Simulation summary

Crystal; Symmetry; Method; Strongest hopping in the frontier d bands [eV]; Spread of the frontier d orbitals' levels [eV]; Width W of the frontier d bands [eV]; Dimensions in which the strong hoppings join the ions
cubic perovskite SrCrO3; Pm-3m; r²SCAN; 0.239; 0.00; 2.35; 3